Computed values

MgSn2O5 [Cmc21], wavelength: 266, thickness: 1000, diameter: 30, bias: 2, gap: HSE06, bands: semilocal, shift: 0.6 by HSE06, with r²SCAN's spin-orbit correction and a shift set by hand (remark: with an input set by hand) -> calculated photodiode band gap 4.29 eV
arsenopyrite-type RhP2 [P2_1/c, monoclinic] by HSE06, with r²SCAN's spin-orbit correction -> calculated photodiode band gap 0.92 eV
SnGeS2 [Pmc21], wavelength: 670, thickness: 2500, diameter: 30, bias: 5, gap: HSE06, bands: semilocal by HSE06, with r²SCAN's spin-orbit correction -> calculated photodiode band gap 1.28 eV
Li2GeO3 [Cmc2_1, orthorhombic] by HSE06, with r²SCAN's spin-orbit correction -> calculated photodiode band gap 5.67 eV